First-principles data

rhombohedral Cu₆Pt (R-3, #148)
functional: DFT-PBEsol
unit cell volume (hexagonal axes, 21 atoms): 250.6 Å³

rhombohedral Pb₂SSe (R-3m, #166)
functional: DFT-PBEsol
unit cell volume (hexagonal axes): 323.0 Å³
number of atoms in the cell: 12

rhombohedral As₂Te₂O₉ (R-3c, #167)
functional: DFT-r2SCAN
unit cell volume (hexagonal axes, Z = 6): 977.3 Å³
volume per atom: 12.53 Å³

WC-type molybdenum monophosphide
functional: DFT-PBE
unit cell volume: 29.08 Å³
number of atoms in the cell: 2